Calculated properties

At the r2SCAN meta-GGA level, LaPd2Ge2 [I4/mmm] shows a phonon energy at 50% accumulation of the 77 K electrical resistivity of 7.1 meV.
At the rVV10 level, PN2F5 [Immm] shows an enthalpy of formation of -1.84 eV per atom.
At the HSE06 hybrid DFT level, Hg2Pb3SnS6 [P3m1] shows a calculated E_g (direct) of 0.778 eV.
According to r2SCAN meta-GGA, Y2Pd3 [Cmce] has an unscreened Drude ħω_p of 3.18 eV, a lowest bare plasma energy over all polarisations of 2.92 eV, an energy of the lowest plasmon mode of 8.77 eV, a solar-weighted absorptance of an optically thick sample of 45 %, a visible light transmittance of a 10 nm film of 28 % and a width of the photon-energy range with hyperbolic dispersion of 0.00 eV.
According to r2SCAN meta-GGA, Cu2SnO3 [Imm2] has a mean atoms-in-molecules (AIM) charge on Cu of 0.71 e, a mean atoms-in-molecules (AIM) charge on Sn of 2.27 e and a mean atoms-in-molecules (AIM) charge on O of -1.23 e.
According to r2SCAN meta-GGA, MnRh4AuGa2 [P4/mmm] has a Mn–Rh nearest-neighbor distance of 2.61 angstrom, a Rh–Ga nearest-neighbor distance of 2.61 angstrom and a Rh–Au nearest-neighbor distance of 2.68 angstrom.
At the r²SCAN with HSE06 band edges level, Mg_Y in YPS4 [I41/acd] (site 8a at 0 0.25 0.38, in the growth that favours it most) shows a ΔE_f(q = +1) with the Fermi energy at the VBM of 0.94 eV, a ΔE_f(q = 0) with the Fermi energy at the VBM of 1.47 eV and a ΔE_f(q = -1) with the Fermi energy at the VBM of 2.25 eV.
At the r²SCAN+U level, Rb2CaPu3O12 [P-1] shows a net spin moment with SOC of 1.83 μB per formula unit.
At the r2SCAN meta-GGA level, Ti4GaAl [C2/m] shows an orbital-resolved DOS at E_F for Ti 3d (eV⁻¹ per Ti atom) of 0.58, an orbital-resolved DOS at E_F for Ga 4s (eV⁻¹ per Ga atom) of 0.014, an orbital-resolved DOS at E_F for Ga 4p (eV⁻¹ per Ga atom) of 0.15 and an orbital-resolved DOS at E_F for Al 3p (eV⁻¹ per Al atom) of 0.17.
At the r2SCAN meta-GGA level, BaLa(BO3)2 [C2/c] shows a size of the La NMR quadrupolar coupling C_Q of 40.6 MHz, a highest zero-field quadrupole resonance frequency of the La nuclei of 8.37 MHz, a zz component of the B electric-field-gradient tensor in its principal axis system of 2.64 ×10²¹ V/m², a B quadrupolar asymmetry parameter η_Q of 0.09, a size of the B NMR quadrupolar coupling C_Q of 2.60 MHz and a highest zero-field quadrupole resonance frequency of the B nuclei of 1.30 MHz.
According to r2SCAN meta-GGA, Sr3RuN3 [Cmcm] has an avg. spin mag. moment per Ru (own + induced) of 1 μ_B.
At the r2SCAN meta-GGA level, C9H13N5S2 [P-1] shows a r2SCAN band gap before spin-orbit correction of 3.04 eV.
According to r2SCAN meta-GGA, the (101) surface of KIr2PtGa4 [P4/mmm] has a workfunction of 4.03 eV.
According to r²SCAN shifted to the HSE06 gap with spin–orbit coupling, BiZnO2F [P4mm] has an index of refraction at 589 nm for light polarized perpendicular to the c-axis of 2.15 and an index of refraction along c at a wavelength of 589 nm of 1.97.
According to r²SCAN+U, Sr9Ni7O21 [R-3c] has a mean atoms-in-molecules (AIM) charge on Sr of 1.62 e, a mean atoms-in-molecules (AIM) charge on Ni of 1.42 e and a mean atoms-in-molecules (AIM) charge on O of -1.17 e.
At the r²SCAN+rVV10 level, Li2SrI4 [C2/m] shows an effective hole mass along a direction tilted 2° from the normal to the b–c plane of 0.74 m0, a hole mass along the b-axis of 1.6 m0 and a hole effective mass m_h* at 2° from [001] of 5.6 m0.
According to r2SCAN meta-GGA, Zr6CoAs2 [P-62m] has a ρ(300 K) of 62.0 micro-ohm cm.
At the r2SCAN meta-GGA level, SrSbTeO6 [P-31c] shows a zz component of the Sr electric-field-gradient tensor in its principal axis system of -2.86 ×10²¹ V/m², a Sr quadrupolar asymmetry parameter η_Q of 0.05, a size of the Sr NMR quadrupolar coupling C_Q of 21.1 MHz, a highest zero-field quadrupole resonance frequency of the Sr nuclei of 3.52 MHz, a zz component of the Sb electric-field-gradient tensor in its principal axis system of 3.98 ×10²¹ V/m² and a Sb quadrupolar asymmetry parameter η_Q of 0.00.
According to G0W0 from HSE06 with spin-orbit coupling, InSn2Bi [Pmmn] (start: HSE06) has a class margin from G₀W₀ quasiparticle energies of 0.42 eV, an E_inv (G0W0, negative for inverted bands) of -1.21 eV and a lasting inversion energy from one-shot GW of -0.42 eV.
At the r²SCAN+rVV10 level, Rb2AuAsS4 [P21/m] shows an average electron effective mass of 0.48 m0.
According to r2SCAN meta-GGA, Ba3MgSi2O8 [P-3] (at 300 K) has a lattice thermal conductivity along the a axis of 0.99 W/(m K), a lattice thermal conductivity along the b axis of 0.99 W/(m K) and a lattice part of the thermal conductivity along c of 1.1 W/(m K).
According to r²SCAN with HSE06 band edges, Er on Sr's site in SrTaF7 [P21/m] (remark: further charges may be stable) has a ZPL (h⁺ capture at q = 0) of 6.01 eV, a lattice reorganization energy λ (h⁺ capture, initial q = 0) of 1.33 eV, a mean energy of the phonons coupled to hole capture by a centre of charge 0 of 64 meV, a lower bound to the Huang-Rhys S factor for hole capture at a centre in charge state 0 of 20.9, a classical nonradiative hole-trapping barrier (defect charge 0 before capture) of 4.11 eV and an E_em (radiative h⁺ capture, initial charge 0) of 4.68 eV.
At the r²SCAN+rVV10 level, C8H12O3 [P-1] shows a m*_DOS (electrons) of 18 m0, a CB effective density of states at 300 K of 2e+21 per cm³, an energy offset of the second conduction band from the first of 0.00 eV, a hole effective mass m_h* of 10 m0, a hole DOS effective mass of 9.6 m0 and an effective DOS N_v (T = 300 K) of 7.4e+20 per cm³.
At the r²SCAN+SOC level, Ag2GeSTe2 [P3m1] shows an enthalpy of formation of -0.03 eV per atom.
According to DFT (PBEsol), CaMnF6 [P312] has a frequency of the lowest Γ-point optical mode (negative values denote imaginary frequencies) of 71.40 cm-1.
According to DFT (PBEsol), BaZnAgSnGe [Imm2] has an average volume per atom of 23.5 Å³ per atom.
According to r²SCAN+rVV10, Sn4S2OSe3Te2 [Pm] (+1.6% biaxial strain in the (001) plane) has a longest S bond length in the first coordination shell of 2.654 angstrom and a perpendicular strain ε_⊥ along the (001) normal of -1.447 %.
At the r2SCAN meta-GGA level, La2Ge2Si [C2/m] shows an average volume per atom of 24.7 Å³ per atom.
At the MEAM (force field) level, Mn3FeNi2 [P4/mmm] shows a C11 of 117.8 GPa, a C12 of 194.9 GPa, a C13 of 140.8 GPa, a C33 of 193.5 GPa and a C44 of 94.70 GPa.
At the HSE06 hybrid DFT level, Na3Mn2USe6 [C2/m] shows a calculated minimum direct energy gap of 1.41 eV.
At the r²SCAN+U level, Tl2Fe(SO4)2·6H2O [P21/c] shows an electron mass 6° off the a-axis of 0.67 m0, an electron effective mass at 6° from the normal to the ab plane of 0.91 m0 and a b-axis electron effective mass of 2.0 m0.
According to r2SCAN meta-GGA, the (0001) surface of DyAu3Al7 [R-3c] (ending in half a plane of Dy over 3 Al) has a workfunction of 3.98 eV.